First-principles data

| Crystal | Space group | Method | Result |
|---|---|---|---|
| Hf4GaSiC2 | P-6m2 | r2SCAN meta-GGA | average Hf Bader charge 1.70 e; average Ga Bader charge -1.11 e; average Si Bader charge -1.21 e; average C Bader charge -2.23 e |
| δ-Mg(BH4)2 | - | r2SCAN meta-GGA | average Mg Bader charge 1.74 e; average B Bader charge 1.78 e; average H Bader charge -0.66 e |